DFT results

amorphous germanium-antimony-selenium (14 at.% Ge, 33 at.% Sb and 53 at.% Se) / r²SCAN+rVV10 (remark: a learned potential made the glass; its conductivities tend to be high) / Cahill-Pohl minimum thermal conductivity at 300 K 0.27 W/(m K) / Cahill-Pohl minimum thermal conductivity at high temperature 0.27 W/(m K) / longitudinal speed of sound 2.31 km/s / transverse speed of sound 1.24 km/s
amorphous Ge35Ga18Te26Se21 / r²SCAN+rVV10 (remark: a learned potential made the glass; its conductivities tend to be high) / Cahill-Pohl minimum thermal conductivity at 300 K 0.36 W/(m K) / Cahill-Pohl minimum thermal conductivity at high temperature 0.37 W/(m K) / longitudinal speed of sound 2.95 km/s / transverse speed of sound 1.64 km/s
a-Ti-Ta-O (cation ratio Ti:Ta = 75:25) / r²SCAN+rVV10 (remark: a learned potential made the glass) / Cahill-Pohl minimum thermal conductivity at 300 K 1.0 W/(m K) / Cahill-Pohl minimum thermal conductivity at high temperature 1.2 W/(m K) / longitudinal speed of sound 5.38 km/s / transverse speed of sound 2.85 km/s
a-Nb-Te-O (cation ratio Nb:Te = 71:29) / r²SCAN+rVV10 (remark: a learned potential made the glass) / Cahill-Pohl minimum thermal conductivity at 300 K 0.74 W/(m K) / Cahill-Pohl minimum thermal conductivity at high temperature 0.79 W/(m K) / longitudinal speed of sound 4.02 km/s / transverse speed of sound 2.33 km/s